First-principles data

| Compound | Space group | Functional | Result |
|---|---|---|---|
| SrPd2Ge | P63/mmc | r2SCAN meta-GGA | main component V<sub>zz</sub> of the EFG tensor at Sr -7.30 ×10²¹ V/m²; electric field gradient asymmetry η at the strontium nucleus 0.00; absolute value of eQV_zz/h at the strontium nucleus 53.9 MHz; max. NQR freq. (Sr) 8.98 MHz; main component V<sub>zz</sub> of the EFG tensor at Pd 8.76 ×10²¹ V/m²; electric field gradient asymmetry η at the palladium nucleus 0.00 |
| Ba<sub>3</sub>Pd<sub>6</sub>Sb<sub>2</sub>As | P-3m1, #164 | r2SCAN+rVV10 | average Ba Bader charge 1.34 e; average Pd Bader charge -0.47 e; average Sb Bader charge -0.56 e; average As Bader charge -0.04 e |